Calculated properties

crystal, symmetry, method, vibrational entropy (50 K) [J/(mol K)], vibrational entropy (100 K) [J/(mol K)], vibrational entropy (200 K) [J/(mol K)], vibrational entropy (298 K) [J/(mol K)], vibrational entropy (600 K) [J/(mol K)], vibrational entropy (1000 K) [J/(mol K)]
Er2OS2, "P2_1/c, #14", r²SCAN, 14.0, 44.5, 100.5, 142.0, 223.5, 285.5
trirutile Cr2WO6, -, r2SCAN+U, 4.5, 24.3, 81.0, 136.8, 266.4, 374.4
SrGa4O7, "Pmn2_1, #31", r²SCAN, 28, 83, 182, 264, 440, 586
NdVO3, P-1, r2SCAN+U, 6.0, 23.0, 63.0, 98.5, 174.5, 235.5
marcasite-type RuP2, -, r²SCAN, 1.5, 9.6, 34.8, 57.3, 104.4, 141.3
LaPN2, "C2/c, #15", r²SCAN, 8.4, 28.8, 66.8, 95.2, 154.4, 202.4
Cu3AsSe2S2, "C2, #5", r²SCAN, 36.0, 100.8, 206.4, 278.4, 412.8, 513.6
sigma-Ni2P2O7, P21/c, r2SCAN+U, 9, 38, 110, 174, 320, 448
CuCoCrO4, "P4_122, #91", r2SCAN+U, 6.3, 23.1, 66.5, 110.6, 212.1, 296.1
1T-ZrSe2, P-3m1, r2SCAN+rVV10, 12.9, 39.0, 81.0, 108.9, 159.9, 197.7
CrZrSbO6, "P4_2nm, #102", r2SCAN+U, 5.4, 28.8, 90.0, 147.6, 279.0, 387.9
CaCr2Al20, Fd-3m, r²SCAN, 25, 131, 380, 570, 948, 1235
CaLa2PtO6, P21/c, r²SCAN, 18, 63, 154, 228, 383, 505
Lu2Mn2O7, Fd-3m, r2SCAN+U, 15, 50, 129, 200, 363, 496
Sr2NI, "R-3m, #166", r2SCAN+rVV10, 19.2, 56.0, 110.4, 146.4, 214.0, 264.4
Ra2MgMoO6, "Fm-3m, #225", r²SCAN, 20, 64, 153, 227, 382, 504